First-principles data

According to MACE-MPA-0 (machine-learned potential), orthorhombic YPtAg [Cmcm, No. 63] has a cell volume V (Z = 4) of 251.3 Å³. According to MACE-MPA-0 (machine-learned potential), tetragonal ordered HgGe0.5Si0.5As2 [I-4, No. 82] has a volume of the conventional unit cell of 411.9 Å³, a number of atoms in the cell of 16 and a volume per atom of 25.74 Å³. At the r2SCAN level, orthorhombic CsCaInO3 [Cmcm, No. 63] shows a unit cell volume (Z = 4) of 421.9 Å³. At the LDA level, TiTaNb2 [Fm-3m] shows a cell volume V of 267.9 Å³ and a number of formula units Z of 4. At the revTPSS level, tetragonal MgTeO4 [I-4, No. 82] shows a cell volume of 269.4 Å³ and a number of atoms in the cell of 12. According to PBEsol, monoclinic Sn5SiC4 [Cm, No. 8] has a unit cell volume of 339.4 Å³ and a number of formula units Z of 2. At the SG4 level, monoclinic Co3Si4 [C2/m, No. 12] shows a unit cell volume of 170.6 Å³ and a number of atoms in the cell of 14. At the r2SCAN level, rhombohedral Sc4Ir3Hg2 [R-3m, No. 166] shows a volume of the conventional unit cell (hexagonal axes) of 527.3 Å³ and a number of formula units Z of 3.